Task: estimate the GAM result for MoInO4 in Cmmm (remark: doubtful: it includes the strain energy of another functional's geometry).
Answer: ΔHf -1.42 eV/atom

Task: estimate the r²SCAN result for NaBaPdH3 in P63/mmc.
Answer: cell volume per atom 16.1 Å³/atom